Computed values

| Compound | Symmetry | Method | Result |
|---|---|---|---|
| GeSn2C3 | P3m1 | rev-vdW-DF2 | unit cell volume (Z = 1) 88.70 Å³ |
| Y<sub>4</sub>CdAuZn<sub>2</sub> | Pmm2, no. 25 | DFT (PBEsol) | unit cell volume 181.8 Å³; number of atoms in the cell 8 |
| ordered Bi<sub>2</sub>Te<sub>0.5</sub>S<sub>2.5</sub> | C2/m, no. 12 | r2SCAN+rVV10 | unit cell volume 591.8 Å³; number of atoms in the cell 20 |
| Ta3Mo | Fm-3m | DFT (r2SCAN) | unit cell volume 276.8 Å³; number of atoms in the cell 16; volume per atom 17.30 Å³ |
| In<sub>4</sub>Al<sub>2</sub>NSb<sub>5</sub> | Pm, no. 6 | HISS | unit cell volume 343.8 Å³; number of atoms in the cell 12; volume per atom 28.65 Å³ |
| Zn<sub>2</sub>HgTe<sub>3</sub> | Imm2, no. 44 | DFT (PBE) | conventional cell volume (12 atoms) 381.0 Å³ |
| CsRb<sub>2</sub>MgBr<sub>5</sub> | Immm, no. 71 | r2SCAN+D3(BJ) | cell volume V (Z = 2) 654.9 Å³; volume per atom 36.38 Å³ |
| Ta<sub>2</sub>TiMo<sub>5</sub> | Fmmm, no. 69 | EAM (force field) | cell volume 523.2 Å³; number of formula units Z 4 |
| Rb<sub>3</sub>PdNb<sub>4</sub>(PO<sub>4</sub>)<sub>8</sub> | P1, no. 1 | hybrid DFT (HSE06) | cell volume V (Z = 1) 789.1 Å³ |
| Ti<sub>6</sub>Co<sub>2</sub>NiPd<sub>3</sub> | Cmmm, no. 65 | DFT (r2SCAN) | unit cell volume (Z = 2) 339.3 Å³ |
| palladium monotelluride | Cmcm, no. 63 | DFT (r2SCAN) | cell volume V 185.8 Å³; number of formula units Z 4 |
| ScCuP2Se6 | P-31c | MACE-MPA-0+D3(BJ) (machine-learned potential) | volume of the conventional unit cell 443.3 Å³; number of formula units Z 2; volume per atom 22.17 Å³ |
| YRu<sub>2</sub>AlSi | I4mm, no. 107 | MS2 | cell volume V 172.0 Å³; number of atoms in the cell 10 |
| TcBe<sub>2</sub> | P6<sub>3</sub>/mmc, no. 194 | DFT (PBE) | volume of the unit cell (12 atoms) 116.9 Å³ |
| Ru<sub>3</sub>Ni<sub>2</sub>Cu | C2, no. 5 | DFT (r2SCAN) | unit cell volume 147.1 Å³; number of formula units Z 2 |
| Y<sub>2</sub>TaO<sub>5</sub> | C2/m, no. 12 | DFT (r2SCAN) | cell volume 870.4 Å³; number of formula units Z 8; volume per atom 13.60 Å³ |